Crystal; Space group; Theory; Remark; Mixing enthalpy with respect to R-3m KCuCl2 and R-3m RbCuCl2 [meV per atom]
Rb2KCu3Cl6; C2/m; HSE06; doubtful: it includes the strain energy of another functional's geometry; 0.547